| compound | symmetry | system | theory | remark | result |
|---|---|---|---|---|---|
| Nb5Rh | Cmmm | - | DFT-r2SCAN | - | PDOS(EF) of niobium 4d orbitals per eV per atom of Nb 0.56; PDOS(EF) of rhodium 4d orbitals per eV per atom of Rh 0.40 |
| YNiNbO5 | Pc | - | r²SCAN+U | - | V/N 11.9 Å³/atom |
| ScAuGa₅ | P4/mmm, #123 | - | DFT-r2SCAN | - | D(EF) with spin-orbit interaction 0.34 per eV per atom |
| Ru₂CuZn | P4mm, #99 | - | DFT-r2SCAN | - | density of states at the Fermi energy 0.47 per eV per atom |
| SnPbSi | P-3m1 | - | SCAN+rVV10 | - | V/N 30.7 Å³/atom |
| Rb₂K₅Au₃O₂ | I4/mmm, #139 | - | DFT-r2SCAN | - | calculated minimum direct band gap with spin-orbit coupling 0.81 eV |
| Ti₂TaCu | P4/mmm, #123 | - | DFT-r2SCAN | - | unscreened Drude plasma frequency ħω_p 3.77 eV; minimum Drude plasma frequency over polarization directions 3.06 eV; first (lowest) plasmon energy 17.78 eV; plasmonic quality factor −ε1/ε2 at 633 nm 0.45; opaque-surface solar absorptance α_sol 38 %; visible transmittance T_vis at a film thickness of 10 nm 26 % |
| Zn₂Ge₂AsP₃(100) slab | C2, #5 | outermost layer a half-occupied layer of AsP, subsurface ZnGe, from the bulk band edges | DFT-r2SCAN | - | surface ionization energy 5.38 eV |
| In0.25Ga0.75As/Al0.75Ga0.25As0.75P0.25 on GaAs(001) | - | - | HSE06+SOC | - | conduction band lineup (Al₀.₇₅Ga₀.₂₅As₀.₇₅P₀.₂₅ measured from In₀.₂₅Ga₀.₇₅As) 0.356 eV; valence band lineup (In₀.₂₅Ga₀.₇₅As measured from Al₀.₇₅Ga₀.₂₅As₀.₇₅P₀.₂₅) 0.614 eV; calculated Eg(In₀.₂₅Ga₀.₇₅As) 0.950 eV; calculated Eg(Al₀.₇₅Ga₀.₂₅As₀.₇₅P₀.₂₅) 1.92 eV |
| Fe5Ga | Cmmm | - | DFT-r2SCAN | - | magnetic moment per atom 2.19 Bohr magnetons per atom |
| Cs₂VI₂Cl₄ | Immm, #71 | - | r²SCAN+U+rVV10 | - | absolute value of eQV_zz/h at the vanadium nucleus 9.29 MHz; highest V NQR frequency 1.94 MHz; EFG Vzz (I) 41.5 ×10²¹ V/m²; iodine electric field gradient (EFG) asymmetry parameter 0.24; absolute value of eQV_zz/h at the iodine nucleus 690 MHz; highest I NQR frequency 205 MHz |
| ZnReO3 | R-3 | - | SevenNet-0 (machine-learned potential) | doubtful: it relaxed to a cell whose proportions differ from the given one's by over 8% | lowest zone-center optical phonon frequency (negative if imaginary) -133.1 cm^-1 |